Within DFT-r2SCAN, LiCuFe2TeS3 (space group P2221) is found to have a largest altermagnetic splitting of 0.38 eV, a mean altermagnetic splitting of 0.079 eV and a lead of the best altermagnetic order over the best other of 63.9 meV per magnetic atom.

Within r²SCAN+U+rVV10, NaFeCl4 (space group P212121) is found to have a largest altermagnetic splitting of 0.10 eV, a mean altermagnetic splitting of 0.009 eV and a lead of the best altermagnetic order over the best other of 1.0 meV per magnetic atom.

MnS2 (space group Pnnm) was studied in r²SCAN+rVV10, where its largest altermagnetic splitting equals 0.44 eV, its mean altermagnetic splitting equals 0.081 eV and its lead of the best altermagnetic order over the best other equals 28.5 meV per magnetic atom.

MnGeO3 perovskite was studied in r²SCAN+U, where its largest altermagnetic splitting equals 0.16 eV, its mean altermagnetic splitting equals 0.019 eV and its lead of the best altermagnetic order over the best other equals 3.6 meV per magnetic atom.

RbRu2O5Cl (space group Cm) was studied in r²SCAN+rVV10, where its largest altermagnetic splitting equals 0.32 eV, its mean altermagnetic splitting equals 0.084 eV and its lead of the best altermagnetic order over the best other equals 0.0 meV per magnetic atom.

Within r²SCAN+rVV10, rutile MnF2 (space group P42/mnm) is found to have a largest altermagnetic splitting of 0.20 eV, a mean altermagnetic splitting of 0.049 eV and a lead of the best altermagnetic order over the best other of 7.7 meV per magnetic atom.

Within r²SCAN+U, NiPtO3 (space group R3c) is found to have a largest altermagnetic splitting of 0.22 eV, a mean altermagnetic splitting of 0.033 eV and a lead of the best altermagnetic order over the best other of 6.2 meV per magnetic atom.

KCuMnF6 (space group Pccm) was studied in DFT-r2SCAN, where its largest altermagnetic splitting equals 0.42 eV, its mean altermagnetic splitting equals 0.128 eV and its lead of the best altermagnetic order over the best other equals 6.0 meV per magnetic atom.